First-principles data

At the r2SCAN+U level, Mg5MnV2O8 (space group I212121) shows a net magnetic moment of 0.00 μB/atom.